Ca4PS2Br (space group P2/m); r2SCAN shifted to the HSE06 gap; refractive index at 589 nm (along b) 2.38; refractive index at 589 nm (at 35° from c) 2.48; refractive index at 589 nm (at 17° from a) 2.53
AgScP2O7 (space group P21/c); r2SCAN shifted to the HSE06 gap; refractive index at 589 nm (perpendicular to the bc plane) 1.71; refractive index at 589 nm (along b) 1.73; refractive index at 589 nm (along c) 1.73
SrCrThN4 (space group P2_1/m); r2SCAN shifted to the HSE06 gap; refractive index at 589 nm (nearly perpendicular to the ab plane) 2.57; refractive index at 589 nm (along b) 2.67; refractive index at 589 nm (at 4° from a) 2.88
Li2Al2CrSbO8 (space group Cm); r2SCAN+U shifted to the HSE06 gap; refractive index at 589 nm (at 18° from a) 1.85; refractive index at 589 nm (at 18° from c) 1.87; refractive index at 589 nm (along b) 1.88
La2CoInO6 (space group P21/c); r2SCAN+U shifted to the HSE06 gap; refractive index at 589 nm (perpendicular to the ab plane) 2.23; refractive index at 589 nm (along b) 2.24; refractive index at 589 nm (along a) 2.26
Cs2TlIBr2 (space group I4/mmm); r2SCAN+rVV10 shifted to the HSE06 gap; refractive index at 589 nm (across c) 1.97; refractive index at 589 nm (along c) 1.87
Ra2ScWO6 (space group R-3m); r2SCAN+U shifted to the HSE06 gap; refractive index at 589 nm (across c) 2.08; refractive index at 589 nm (along c) 2.09
SrSc2Si3O10 (space group P2_1/m); r2SCAN shifted to the HSE06 gap; refractive index at 589 nm (along b) 1.72; refractive index at 589 nm (at 40° from a) 1.75; refractive index at 589 nm (at 24° from c) 1.76
K2MoOCl5 (space group Pnma); r2SCAN+U+rVV10 shifted to the HSE06 gap; refractive index at 589 nm (along a) 1.97; refractive index at 589 nm (along b) 1.96; refractive index at 589 nm (along c) 1.96
SrAt2 (space group P-3m1); r2SCAN shifted to the HSE06 gap + spin-orbit coupling; refractive index at 589 nm (across c) 2.18; refractive index at 589 nm (along c) 2.16
Fr2PoBr4Cl2 (space group I4/mmm); r2SCAN shifted to the HSE06 gap + spin-orbit coupling; refractive index at 589 nm (across c) 2.42; refractive index at 589 nm (along c) 2.14
LiAg2CeCl8 (space group P2/m); r2SCAN+rVV10 shifted to the HSE06 gap; refractive index at 589 nm (at 35° from a) 1.49; refractive index at 589 nm (along b) 1.64; refractive index at 589 nm (at 31° from c) 2.08
Rh2TeSCl2 (space group Cm); r2SCAN+rVV10 shifted to the HSE06 gap; refractive index at 589 nm (at 45° from a) 3.27; refractive index at 589 nm (along b) 3.73; refractive index at 589 nm (at 19° from c) 4.01
KS2O3 (space group Cc); r2SCAN shifted to the HSE06 gap; refractive index at 589 nm (at 28° from a) 1.71; refractive index at 589 nm (along b) 1.73; refractive index at 589 nm (at 16° from c) 1.77 [observed: refractive index = 1.6435 (at 589 nm, greatest principal value, 298 K)]
BeAsH (space group Pmc2_1); r2SCAN shifted to the HSE06 gap; refractive index at 589 nm (along a) 2.74; refractive index at 589 nm (along b) 2.84; refractive index at 589 nm (along c) 3.17
Sn2BrCl3 (space group C2/m); r2SCAN+rVV10 shifted to the HSE06 gap; refractive index at 589 nm (at 18° from a) 2.07; refractive index at 589 nm (at 42° from c) 2.22; refractive index at 589 nm (along b) 2.25